Computed values

r2SCAN+rVV10 gives C5H5F3N2O3 (P21/c) a hole mass (along a) of 2.8 m_e, a hole mass (normal to the ab plane) of 31 m_e and a hole mass (along b) of 42 m_e.
HSE predicts that KHfF5 (Immm) has a calculated band gap of 9.03 eV.
r2SCAN+rVV10 shifted to the HSE06 gap gives Rb2NaRhBr6 (P-3m1, trigonal) an onset of direct absorption at 1 per μm of 3.19 eV, a calculated onset above band gap of 0.23 eV, an onset of direct absorption at 10 per μm of 3.81 eV, a direct absorption at 589 nm of 0.00 per μm and an efficiency of an ideal solar cell 0.5 μm thick by direct absorption of 2.9 %.
r2SCAN with HSE06 band edges gives Be on Al's site in Li3AlF6 (Pna21) (remark: further charges may be stable) a transition level above valence band (0/-1) of 3.98 eV and a transition level below conduction band (0/-1) of 6.72 eV.
r²SCAN gives MgMnAs (P4/nmm, tetragonal) a log moment slope with log volume of 0.71 and a hydrostatic bulk modulus of 65.4 GPa.
r²SCAN gives NbPdAuZn (P4mm, tetragonal) a states at the Fermi level of 0.48 per eV per atom.
r²SCAN predicts that La5B4N9 (Pbcm, orthorhombic) has a free path beyond which half of the heat is carried at 300 K by the Boltzmann equation in r2SCAN of 26.7 nm and a share of the heat-carrying phonons' scattering that is by four-phonon collisions at 300 K by the Boltzmann equation in r2SCAN of 11.6 %.
r²SCAN predicts that Sr2Au4Zn3Al (P-4m2, tetragonal) has an electrons per atom (filled shells, Au 5d) of 9.8, a band centre from the Fermi level (filled shells, Au 5d) of -4.94 eV, an electrons per atom (filled shells, Zn 3d) of 10, a band centre from the Fermi level (filled shells, Zn 3d) of -7.54 eV, an electrons per atom (filled shells, Al 3p) of 2.9 and a band centre from the Fermi level (filled shells, Al 3p) of -2.80 eV.
r2SCAN+rVV10 predicts that CoIn6Bi2 (P-62m, hexagonal) has a band centre from the Fermi level (filled shells, Bi 6s) of -10.75 eV, an electrons per atom (filled shells, Bi 6p) of 3.1 and a band centre from the Fermi level (filled shells, Bi 6p) of -2.94 eV.
r²SCAN gives Rb3Na2IrO6 (C2/m, monoclinic) a mean Bader basin volume (Rb) of 22.3 Å³, a mean Bader basin volume (Na) of 8.7 Å³, a mean Bader basin volume (Ir) of 10.5 Å³ and a mean Bader basin volume (O) of 15.4 Å³.
r²SCAN predicts that Sr2CuGa (P21/m) has a reflectance (450 nm) of 41 %, a reflectance (550 nm) of 45 %, a reflectance (633 nm) of 57 % and a reflectance (650 nm) of 58 %.
r2SCAN+U predicts that CaZnCoF6 (P-31c, trigonal) has a field gradient Vzz (F) of -6.01 ×10²¹ V/m² and a field gradient's asymmetry (F) of 0.14.